{"compound": "KNi3S3", "space_group": "P63/m", "method": "r2SCAN+rVV10", "ωp (E ∥ b) [eV]": 0.44, "ωp (E ∥ c) [eV]": 4.13, "maximum plasma frequency over all directions [eV]": 4.13}